Computed values

We ran r²SCAN on Na3AuS2 (R-3c) and found that its isochoric specific heat at 298 K is 0.426 J/(g K).

We ran r²SCAN on triclinic Ge$_{3}$(PO$_{4}$)F$_{3}$ (P1, #1) and found that its isochoric specific heat at 298 K is 0.570 J/(g K).

When CrVO4-type TlPO$_{4}$ is calculated with r²SCAN, the isochoric specific heat at 298 K is 0.343 J/(g K).

When triclinic Ti(IO$_{3}$)$_{4}$ (P-1, #2) is calculated with r2SCAN+rVV10, the isochoric specific heat at 298 K is 0.433 J/(g K).